Computed values

crystal, symmetry, case, theory, remark, result, measured
AuC2N3, Cmcm, -, r2SCAN, doubtful, hole effective mass mh* harmonically averaged over directions 0.851 m_e, -
MgTa2O6, C2/m, -, AM05, -, hole effective mass mh* harmonically averaged over directions 2.775 m_e, -
SiGeSe2S2, P2_1, "(2,2) superlattice", rVV10, -, hole effective mass mh* harmonically averaged over directions 0.577 m_e, -
Cd2SiGeO6, R-3, "R-3 ordering, 100% unlike pairs", r2SCAN, doubtful, hole effective mass mh* harmonically averaged over directions 3.084 m_e, -
SiC2N4, Pn-3m, -, r2SCAN, doubtful, hole effective mass mh* harmonically averaged over directions 0.866 m_e, -
Cs2K2ZrSe4, C222, -, r2SCAN, doubtful, hole effective mass mh* harmonically averaged over directions 5.270 m_e, -
AlYO3, P2_1/m, -, N12, doubtful, hole effective mass mh* harmonically averaged over directions 1.413 m_e, -
CsTlIn2ICl3, Pm, -, PBEsol, doubtful, hole effective mass mh* harmonically averaged over directions 1.916 m_e, -
GaAl3B2N6, P3m1, P = 10 GPa, optB88-vdW, -, hole effective mass mh* harmonically averaged over directions 0.855 m_e, -
ZrPtS3Se, Pm, -, rev-vdW-DF2, -, hole effective mass mh* harmonically averaged over directions 0.844 m_e; median optical transition energy E_med 2.820 eV, -
Na2H2Te, C2/c, -, PBEsol+D3(BJ), -, hole effective mass mh* harmonically averaged over directions 1.365 m_e, -
C8H6N2S6, P21/c, at 0.5 GPa, rVV10, -, hole effective mass mh* harmonically averaged over directions 0.932 m_e, -
SnGe6Se3Te4, R3m, under biaxial strain of +1.5% in the (0001) plane, r2SCAN, -, hole effective mass mh* harmonically averaged over directions 1.289 m_e, -
Mg3Hg3Se2S4, Cm, -, PBEsol, -, hole effective mass mh* harmonically averaged over directions 0.366 m_e; G_VRH 15.33 GPa; polycrystalline Young's modulus (Hill) 42.05 GPa; ν (Hill average) 0.371; longitudinal acoustic velocity (polycrystalline average) 3.757 km/s, -
CsRb3Te2, P-4m2, -, r2SCAN, -, hole effective mass mh* harmonically averaged over directions 2.201 m_e, -
Mg2GeO4, P-3m1, -, PBEsol, -, hole effective mass mh* harmonically averaged over directions 5.399 m_e; G_VRH 62.77 GPa; polycrystalline Young's modulus (Hill) 158.9 GPa; second-order elastic constant C11 170.5 GPa; second-order elastic constant C12 71.90 GPa, "Mg2GeO4 (spinel, Fd-3m): shear modulus 110 GPa (single crystal, 298 K)"